Calculated properties

BaSiN2 [Cmce], Si monovacancy (V_Si), in the growth that favours it most / r2SCAN with HSE06 band edges / defect formation energy ΔHD,q (q = +4, EF = EV): 2.17 eV / defect formation energy ΔHD,q (q = +3, EF = EV): 2.72 eV / defect formation energy ΔHD,q (q = +1, EF = EV): 4.22 eV / defect formation energy ΔHD,q (q = 0, EF = EV): 5.87 eV / defect formation energy ΔHD,q (q = -1, EF = EV): 7.61 eV / defect formation energy ΔHD,q (q = -2, EF = EV): 9.45 eV
SrAgP [P63/mmc], Li substitutional on Sr (Li_Sr), in the growth that favours it most / r2SCAN with HSE06 band edges / defect formation energy ΔHD,q (q = 0, EF = EV): 0.62 eV / defect formation energy ΔHD,q (q = -1, EF = EV): 0.63 eV
pirquitasite (Ag2ZnSnS4) [I-4], Zn on the Ag site (Zn_Ag), site 2a at 0 0 0, in the growth that favours it most / r2SCAN with HSE06 band edges / defect formation energy ΔHD,q (q = +1, EF = EV): -0.47 eV / defect formation energy ΔHD,q (q = 0, EF = EV): 1.14 eV / defect formation energy ΔHD,q (q = -1, EF = EV): 3.24 eV
LaAsO4 [I41/a], Cl on O's site, in the growth that favours it most / r2SCAN with HSE06 band edges / defect formation energy ΔHD,q (q = +1, EF = EV): -1.00 eV / defect formation energy ΔHD,q (q = 0, EF = EV): 3.28 eV / defect formation energy ΔHD,q (q = -1, EF = EV): 7.02 eV
HgCd2Se2S [Cmc21], interstitial H (H_i), in the growth that favours it most / r2SCAN+rVV10 with HSE06 band edges / defect formation energy ΔHD,q (q = +1, EF = EV): 0.43 eV / defect formation energy ΔHD,q (q = 0, EF = EV): 1.62 eV / defect formation energy ΔHD,q (q = -1, EF = EV): 3.59 eV
MgBeSn2As4 [I-4], Sb substitutional on Sn (Sb_Sn), site 2b at 0 0 0.5, in the growth that favours it most / r2SCAN+rVV10 with HSE06 band edges / defect formation energy ΔHD,q (q = +1, EF = EV): 0.07 eV / defect formation energy ΔHD,q (q = 0, EF = EV): 1.18 eV / defect formation energy ΔHD,q (q = -1, EF = EV): 2.87 eV
Sc4In2O9 [P-3c1], Mg on In's site, in the growth that favours it most / r2SCAN with HSE06 band edges (remark: further charges may be stable) / defect formation energy ΔHD,q (q = +1, EF = EV): 2.20 eV / defect formation energy ΔHD,q (q = 0, EF = EV): 1.68 eV / defect formation energy ΔHD,q (q = -1, EF = EV): 2.64 eV
Ba2MgGa2P4 [C2/m], Si substitutional on Ga (Si_Ga), in the growth that favours it most / r2SCAN with HSE06 band edges / defect formation energy ΔHD,q (q = +1, EF = EV): -0.28 eV / defect formation energy ΔHD,q (q = 0, EF = EV): 0.63 eV / defect formation energy ΔHD,q (q = -1, EF = EV): 1.76 eV
Ca2Ge [Fm-3m], N on Ge's site, in the growth that favours it most / r2SCAN with HSE06 band edges / defect formation energy ΔHD,q (q = +1, EF = EV): 1.35 eV / defect formation energy ΔHD,q (q = 0, EF = EV): 2.36 eV
Ca2SiB2O7 [P-421m], Si on the B site (Si_B), in the growth that favours it most / r2SCAN with HSE06 band edges / defect formation energy ΔHD,q (q = +1, EF = EV): -3.30 eV / defect formation energy ΔHD,q (q = 0, EF = EV): 3.02 eV / defect formation energy ΔHD,q (q = -1, EF = EV): 7.71 eV / defect formation energy ΔHD,q (q = -2, EF = EV): 14.74 eV / defect formation energy ΔHD,q (q = -3, EF = EV): 20.69 eV
AgBO2 [Cc], N substitutional on O (N_O), site 4a at 0.08 0.04 0.29, in equilibrium with the phases into which the crystal would decompose / r2SCAN with HSE06 band edges (remark: further charges may be stable) / defect formation energy ΔHD,q (q = 0, EF = EV): 4.56 eV / defect formation energy ΔHD,q (q = -1, EF = EV): 5.79 eV
GeSb4S7 [P21/m], Ge monovacancy (V_Ge), in the growth that favours it most / r2SCAN+rVV10 with HSE06 band edges / defect formation energy ΔHD,q (q = +2, EF = EV): 0.10 eV / defect formation energy ΔHD,q (q = +1, EF = EV): 1.41 eV / defect formation energy ΔHD,q (q = 0, EF = EV): 1.62 eV / defect formation energy ΔHD,q (q = -2, EF = EV): 2.19 eV